When orthorhombic Sn3PbSe2Te2 (Fmm2) is calculated with r²SCAN+rVV10+SOC, the volume of the conventional unit cell is 977.6 Å³ and the number of atoms in the cell is 32.
We ran PET-OMAD-S (machine-learned potential) on trigonal As3Al5N7P (P3m1) and found that its volume of the conventional unit cell (Z = 1) is 227.6 Å³.
When MgZnLa2Sn2 (Immm) is calculated with LDA, the unit cell volume is 310.5 Å³ and the number of formula units Z is 2.
We ran r2SCAN on monoclinic Na3ScF6 and found that its unit-cell volume (Z = 2) is 255.9 Å³.
We ran r2SCAN on Mn2NiSi6 (Cmmm) and found that its unit cell volume is 228.1 Å³, its number of atoms in the cell is 18 and its volume per atom is 12.67 Å³.
We ran r²SCAN+U on triclinic BaV8O16 (P-1) and found that its unit cell volume is 291.2 Å³, its number of formula units Z is 1 and its volume per atom is 11.65 Å³.
We ran r²SCAN+rVV10 on Ga2Te5 (I4/m) and found that its unit cell volume is 439.6 Å³, its number of atoms in the cell is 14 and its volume per atom is 31.40 Å³.
We ran EAM (force field) on orthorhombic Fe2PtNi (Pmm2) and found that its unit cell volume is 46.85 Å³ and its number of atoms in the cell is 4.
We ran HSE06 on triclinic TaNbW2Mo8 (P-1) and found that its volume of the unit cell is 190.0 Å³ and its number of formula units Z is 1.
When wurtzite AlAs is calculated with PBE+D3(BJ), the unit cell volume is 91.29 Å³ and the number of formula units Z is 2.
We ran PET-OMAD-S (machine-learned potential) on hexagonal MgBC (P-6m2) and found that its unit cell volume (Z = 1) is 25.65 Å³ and its volume per atom is 8.549 Å³.
We ran PBEsol on orthorhombic Pt3Rh (Cmmm) and found that its unit cell volume is 117.2 Å³ and its number of formula units Z is 2.
When Ag2BaGeS4 (I-42m) is calculated with HSE06, the unit cell volume is 383.4 Å³ and the number of formula units Z is 2.
When tetragonal Li3AgS2 (I-42d) is calculated with r²SCANh, the conventional cell volume is 396.2 Å³, the number of formula units Z is 4 and the volume per atom is 16.51 Å³.
We ran PET-OMAD-S (machine-learned potential) on tetragonal TiRu2Ge (P4/mmm) and found that its volume of the conventional unit cell (Z = 1) is 54.33 Å³.
We ran PET-MAD-S 1.6 (machine-learned potential) on orthorhombic ScAlN2 (Pmmn) and found that its unit-cell volume is 78.38 Å³ and its number of formula units Z is 2.